Simulation summary

Task: estimate the r2SCAN meta-GGA result for TiNb3B8 (titanium niobium boride) [P6/mmm, No. 191].
Answer: unit cell volume 108.6 Å³, number of formula units Z 1 and volume per atom 9.050 Å³

Task: estimate the DFT-LDA result for vacancy-ordered double perovskite Cs2PtCl6 [Fm-3m].
Answer: unit cell volume 960.2 Å³, number of formula units Z 4 and volume per atom 26.67 Å³

Task: estimate the DFT-LDA result for Sc4Ga2N [I4/mmm].
Answer: unit cell volume (Z = 2) 245.6 Å³ and volume per atom 17.55 Å³

Q: What does DFT (PBEsol) give for Hf3Sn3N8 (hafnium tin nitride) [R-3m, No. 166]?
A: The unit cell volume (hexagonal axes, 42 atoms) is 551.5 Å³ and the volume per atom is 13.13 Å³.

Q: What does r2SCAN meta-GGA give for Pb3SnCd2Te6 (lead tin cadmium telluride) [P-3m1, No. 164]?
A: The unit cell volume is 770.8 Å³ and the number of formula units Z is 2.

Q: What does r2SCAN meta-GGA give for Na6Sr4TaSbO12 [F222, No. 22]?
A: The unit cell volume (Z = 4) is 1320 Å³.

Q: What does r2SCAN meta-GGA give for CsNaV2O6 (cesium sodium vanadium oxide) [C2/c, No. 15]?
A: The unit cell volume is 745.6 Å³, the number of formula units Z is 4 and the volume per atom is 18.64 Å³.

Q: What does r2SCAN meta-GGA give for BaPt2As2 (barium platinum arsenide) [P4/nmm, No. 129]?
A: The unit cell volume (10 atoms) is 210.7 Å³.

Q: What does r2SCAN+U give for La2CuFeO6 [R-3]?
A: The unit cell volume (hexagonal axes) is 353.7 Å³ and the number of formula units Z is 3.

Q: What does PET-OMat-S (machine-learned potential) give for InGaB2P4 [P1, No. 1]?
A: The unit cell volume is 407.5 Å³, the number of formula units Z is 3 and the volume per atom is 16.98 Å³.

Q: What does rVV10 give for SnPt3S6Se2 [P3m1]?
A: The unit cell volume is 251.0 Å³ and the number of formula units Z is 1.

Q: What does BEEF-vdW give for N [C2/c, No. 15]?
A: The unit cell volume is 173.0 Å³ and the number of atoms in the cell is 8.

Task: estimate the rev-vdW-DF2 result for CdI2-type HfSe2.
Answer: unit cell volume (3 atoms) 75.45 Å³

Q: What does r2SCAN+rVV10 give for Tl2Cd3Te4 (thallium cadmium telluride) [P-4m2, No. 115]?
A: The unit cell volume is 308.3 Å³ and the number of formula units Z is 1.

Task: estimate the DFT (PBEsol) result for SrPdH2 (strontium palladium hydride) [R-3m, No. 166].
Answer: unit cell volume (hexagonal axes) 199.0 Å³ and number of atoms in the cell 12

Task: estimate the optB86b-vdW result for Nd3Ga3Ge2O10S3 [P-62c].
Answer: unit cell volume 645.5 Å³, number of formula units Z 2 and volume per atom 15.37 Å³

Q: What does r2SCAN meta-GGA give for the Ni-In-Ga compound NiInGa [F-43m, No. 216]?
A: The unit cell volume (Z = 4) is 206.9 Å³ and the volume per atom is 17.24 Å³.

Q: What does optB88-vdW give for CdLa2P2Te [P-6m2, No. 187]?
A: The unit cell volume is 209.1 Å³ and the number of formula units Z is 1.

Q: What does r2SCAN meta-GGA give for LaAu4Ge2 [Cmmm]?
A: The unit cell volume (14 atoms) is 281.1 Å³ and the volume per atom is 20.08 Å³.

Q: What does GFN1-xTB (tight binding) give for GaB3N3As [P3m1, No. 156]?
A: The unit cell volume (Z = 1) is 75.32 Å³.

Q: What does r2SCAN meta-GGA give for ZnSiSb2 [I-42d]?
A: The unit cell volume (16 atoms) is 439.3 Å³.

Task: estimate the r2SCAN+rVV10 result for Rh2SnTe (rhodium tin telluride) [Pmn2_1, No. 31].
Answer: unit cell volume (8 atoms) 148.6 Å³

Task: estimate the HSE06 hybrid DFT result for MgCd2ZnSSe3 [Pm].
Answer: unit cell volume 207.3 Å³ and number of formula units Z 1

Task: estimate the DFT (PBEsol) result for Sc2Te2Se [Cc, No. 9].
Answer: unit cell volume (20 atoms) 544.8 Å³

Q: What does SG4 give for Cs4BeSb2 (cesium beryllium antimonide) [R-3m, No. 166]?
A: The unit cell volume (hexagonal axes, Z = 3) is 1020 Å³ and the volume per atom is 48.56 Å³.

Q: What does MACE-MPA-0 (machine-learned potential) give for Ag2ZnCoTeO6 [C2, No. 5]?
A: The unit cell volume (Z = 2) is 324.8 Å³.

Q: What does r2SCAN meta-GGA give for the In-Ga-Al compound InGa4Al [C2/m, No. 12]?
A: The unit cell volume (12 atoms) is 239.8 Å³.

Q: What does r2SCAN+D3(BJ) give for SrCaTi2O6 [I-42m]?
A: The unit cell volume (20 atoms) is 228.7 Å³ and the volume per atom is 11.44 Å³.

Task: estimate the r2SCAN meta-GGA result for Sc4Zr4Pt7Cu [P-43m].
Answer: unit cell volume (Z = 1) 289.8 Å³

Q: What does r2SCAN+rVV10 give for PtTe (platinum telluride) [R-3m, No. 166]?
A: The unit cell volume (hexagonal axes) is 275.0 Å³ and the number of formula units Z is 6.

Task: estimate the r2SCAN+D3(BJ) result for NbRe2S4Se2 [P3m1].
Answer: unit cell volume 180.0 Å³ and number of atoms in the cell 9

Task: estimate the r2SCAN meta-GGA result for CuTlTe2 (copper thallium telluride) [I-42d, No. 122].
Answer: unit cell volume (16 atoms) 503.0 Å³ and volume per atom 31.44 Å³